GGA-PBE run on cinnabar mercuric telluride finished: cell volume (Z = 3) = 204.7 Å³
r²SCAN+rVV10 run on ScIrCo4 in F-43m finished: cell volume = 302.4 Å³, number of atoms in the cell = 24
HSE12s run on Zr4Zn2O in P-1 finished: cell volume (Z = 1) = 123.5 Å³, volume per atom = 17.64 Å³
SevenNet-0+D3(BJ) (machine-learned potential) run on Cs2TiF2Br4 in C2/m finished: cell volume = 580.1 Å³, number of atoms in the cell = 18
r²SCAN run on TiZrNbN2 in R3m finished: cell volume (hexagonal axes, Z = 3) = 190.2 Å³
r²SCAN+rVV10 run on Ba5Ca3Te8 in R-3m finished: cell volume (hexagonal axes) = 1866 Å³, number of formula units Z = 3
r²SCAN run on thallium(III) selenide (Tl2Se3) in C2/c finished: cell volume = 577.0 Å³, number of formula units Z = 4
r²SCAN run on WPd6Ga in P4/mmm finished: cell volume (8 atoms) = 118.2 Å³
r²SCAN run on CuNi5B6 in Cm finished: cell volume = 211.6 Å³, number of formula units Z = 2, volume per atom = 8.819 Å³
EAM (force field) run on Ta6AuCu in Pm-3 finished: cell volume (8 atoms) = 144.7 Å³
PET-OMat-S (machine-learned potential) run on TiNb3Cu2Al6 in R3m finished: cell volume (hexagonal axes) = 551.2 Å³, number of atoms in the cell = 36
GGA-PBEsol run on Ge3TiO8 in Immm finished: cell volume (24 atoms) = 232.6 Å³, volume per atom = 9.692 Å³
SevenNet-l3i5 (machine-learned potential) run on Ba2TlTaO6 in Fm-3m finished: cell volume = 623.0 Å³, number of atoms in the cell = 40
GGA-PBEsol run on Au2Co2TeO6 in C2/m finished: cell volume = 296.6 Å³, number of atoms in the cell = 22
PET-OMat-S (machine-learned potential) run on CrFeB in Fmmm finished: cell volume = 217.5 Å³, number of formula units Z = 8
rev-vdW-DF2 run on In2SeS in P21/m finished: cell volume (8 atoms) = 227.9 Å³
HSE run on RbAl3GeSb2 in Ama2 finished: cell volume (Z = 4) = 836.6 Å³, volume per atom = 29.88 Å³
r²SCAN run on Al6C3N2 in R-3m finished: cell volume (hexagonal axes, Z = 3) = 369.6 Å³, volume per atom = 11.20 Å³
r²SCAN run on SrAg2GeSe2S2 in C2 finished: cell volume (16 atoms) = 386.7 Å³
DFT-LDA run on simple cubic bismuth finished: cell volume (1 atom) = 32.65 Å³
GGA-PBE run on CaCNi3 in Pm-3m finished: cell volume (5 atoms) = 62.01 Å³
r²SCAN run on Sc35CuSb18P18 in P3m1 finished: cell volume (Z = 1) = 1580 Å³
r²SCAN run on Pr3YN4 in I-43m finished: cell volume = 1086 Å³, number of formula units Z = 8
r²SCAN run on HfTi2Ag2NiAl3 in Amm2 finished: cell volume (Z = 2) = 292.3 Å³, volume per atom = 16.24 Å³